HgReO<sub>4</sub>Cl (C2/m, no. 12)
functional: r²SCAN+rVV10
mean net atomic charge of Hg from Bader analysis: 1.13 e
mean net atomic charge of Re from Bader analysis: 2.96 e
mean net atomic charge of O from Bader analysis: -0.92 e
mean net atomic charge of Cl from Bader analysis: -0.43 e

RbGdMgSe<sub>3</sub> (Cmcm, no. 63)
functional: r²SCAN+rVV10
mean net atomic charge of Rb from Bader analysis: 0.82 e
mean net atomic charge of Gd from Bader analysis: 1.86 e
mean net atomic charge of Mg from Bader analysis: 1.63 e
mean net atomic charge of Se from Bader analysis: -1.44 e

Y<sub>2</sub>Rh<sub>3</sub>Ge (R-3m, no. 166)
functional: r2SCAN
mean net atomic charge of Y from Bader analysis: 1.61 e
mean net atomic charge of Rh from Bader analysis: -1.01 e
mean net atomic charge of Ge from Bader analysis: -0.18 e

CaCoOsO<sub>6</sub> (P312, no. 149)
functional: r²SCAN+U
mean net atomic charge of Ca from Bader analysis: 1.68 e
mean net atomic charge of Co from Bader analysis: 1.56 e
mean net atomic charge of Os from Bader analysis: 2.74 e
mean net atomic charge of O from Bader analysis: -1.00 e

K<sub>2</sub>Na<sub>2</sub>IrO<sub>4</sub> (P2<sub>1</sub>/c, no. 14)
functional: r2SCAN
mean net atomic charge of K from Bader analysis: 0.82 e
mean net atomic charge of Na from Bader analysis: 0.86 e
mean net atomic charge of Ir from Bader analysis: 1.35 e
mean net atomic charge of O from Bader analysis: -1.18 e

CoNi2PdAl4 (R-3m)
functional: r2SCAN
mean net atomic charge of Co from Bader analysis: -1.95 e
mean net atomic charge of Ni from Bader analysis: -1.60 e
mean net atomic charge of Pd from Bader analysis: -2.28 e
mean net atomic charge of Al from Bader analysis: 1.86 e

NaAuCl6 (C2/m)
functional: r²SCAN+rVV10
mean net atomic charge of Na from Bader analysis: 0.88 e
mean net atomic charge of Au from Bader analysis: 0.84 e
mean net atomic charge of Cl from Bader analysis: -0.29 e

Rb<sub>2</sub>K<sub>4</sub>Zn<sub>2</sub>O<sub>5</sub> (C2/m, no. 12)
functional: r2SCAN
mean net atomic charge of Rb from Bader analysis: 0.80 e
mean net atomic charge of K from Bader analysis: 0.80 e
mean net atomic charge of Zn from Bader analysis: 1.05 e
mean net atomic charge of O from Bader analysis: -1.38 e